* LiAlTe2 [I4/mcm]: PET-MAD-S 1.6 (machine-learned potential) unit cell volume (Z = 4) 438.0 Å³
* orthorhombic Ag₇Au₂In₂Sn [Imm2]: DFT-r2SCAN unit cell volume (Z = 2) 451.7 Å³
* SrZn2O3 [Immm]: rigid-ion Morse (force field) unit cell volume 144.9 Å³, number of formula units Z 2
* SrLa2Se4 [I-42d]: DFT-r2SCAN unit cell volume 770.6 Å³, number of atoms in the cell 28, volume per atom 27.52 Å³
* rhombohedral BaZr₃O₆ [R32]: SevenNet-l3i5 (machine-learned potential) (remark: doubtful: it relaxed to a cell whose proportions differ from the given one's by over 8%) unit cell volume (hexagonal axes, Z = 3) 433.2 Å³, volume per atom 14.44 Å³
* cubic FeSi (iron monosilicide) [Fm3̄m]: MACE-MPA-0 (machine-learned potential) (remark: not the ground state) unit cell volume 100.3 Å³, number of atoms in the cell 8, volume per atom 12.54 Å³
* trigonal AlBNP [P3m1]: DFT-PBE unit cell volume (Z = 1) 46.51 Å³
* tetragonal Al₂AsP [P4̄m2]: DFT-PBEsol unit cell volume (4 atoms) 86.44 Å³
* monoclinic Cu₂CdGeS₂Se₂ [C2]: DFT-HSE06 unit cell volume 347.5 Å³, number of formula units Z 2, volume per atom 21.72 Å³
* Hg4Ag3 [I4/mmm]: HISS unit cell volume (Z = 2) 284.6 Å³
* monoclinic SnGe₃Si₂N₈ [Pm]: SevenNet-l3i5 (machine-learned potential) unit cell volume 176.3 Å³, number of atoms in the cell 14
* cubic Si₃As₄ [Fd3̄m]: LAK unit cell volume 1136 Å³, number of atoms in the cell 56
* tetragonal PtPdSi [P4₂/mmc]: DFT-PBE unit cell volume (Z = 2) 94.20 Å³
* La2ScAlO6 [P4/mmm]: CHGNet 0.3.0 (machine-learned potential) unit cell volume (Z = 1) 122.8 Å³, volume per atom 12.28 Å³
* SnSi3CGe3 [Cm]: DFT-PBEsol unit cell volume 315.0 Å³, number of atoms in the cell 16
* Th2GeP [R-3m]: DFT-PBEsol unit cell volume (hexagonal axes, 12 atoms) 310.2 Å³
* rhombohedral Ca₄Tl₄S₄Br₃Cl [R3m]: r²SCAN+rVV10 unit cell volume (hexagonal axes) 1379 Å³, number of formula units Z 3, volume per atom 28.73 Å³
* monoclinic Ta₂NbS₄ [Pm]: DFT-PBEsol unit cell volume 261.5 Å³, number of atoms in the cell 14, volume per atom 18.68 Å³
* hexagonal Ti₂S [P6₃/mmc]: rev-vdW-DF2 unit cell volume (6 atoms) 95.64 Å³
* Fe13Ga3 [Pm-3m]: DFT-r2SCAN unit cell volume 192.8 Å³, number of atoms in the cell 16
* monoclinic O (oxygen) [C2/c]: DFT (LDA) unit cell volume 168.6 Å³, number of atoms in the cell 16
* tetragonal BaLa₂O₂ [I4/mmm]: LAK unit cell volume (10 atoms) 360.5 Å³, volume per atom 36.05 Å³
* TiNi2Cu [Pmmn]: DFT-r2SCAN unit cell volume (Z = 2) 94.32 Å³
* monoclinic BaSrAg₂SbAs [C2/m]: PET-MAD-S 1.6+D3(BJ) (machine-learned potential) unit cell volume 659.1 Å³, number of formula units Z 4
* orthorhombic Ca₂Fe₂TaN₅ [Pca2₁]: DFT-r2SCAN unit cell volume (80 atoms) 1119 Å³
* hexagonal Tb₃CuGeO₇ [P6₃]: r²SCANh unit cell volume 290.6 Å³, number of atoms in the cell 24, volume per atom 12.11 Å³
* Ca3La6BC2Ga3 [C2/m]: DFT-r2SCAN unit cell volume (Z = 2) 814.6 Å³
* orthorhombic KTlCl [Cmcm]: r²SCAN+rVV10 unit cell volume 749.3 Å³, number of atoms in the cell 24
* CaCd2O3 [Imm2]: r²SCAN+rVV10 unit cell volume (Z = 2) 197.8 Å³
* orthorhombic Cr₅Co [Cmmm]: MEAM (force field) unit cell volume (12 atoms) 139.6 Å³
* rhombohedral NiSi(BO₃)₂ [R3̄]: DFT-HSE06 unit cell volume (hexagonal axes) 241.8 Å³, number of formula units Z 3
* monoclinic Ga₂InBN₄ [Pm]: GFN1-xTB (tight binding) unit cell volume 94.45 Å³, number of formula units Z 1, volume per atom 11.81 Å³